Computed values

* CsErZnSe3 [Cmcm, no. 63], F replacing Se, Wyckoff position 8f (0, 0.38, 0.56), at the chemical potential limit most favorable to the defect: r²SCAN+rVV10 with HSE06 band edges E_f(q = +1, EF = E_VBM) -0.25 eV, E_f(q = 0, EF = E_VBM) 1.96 eV, E_f(q = -1, EF = E_VBM) 3.92 eV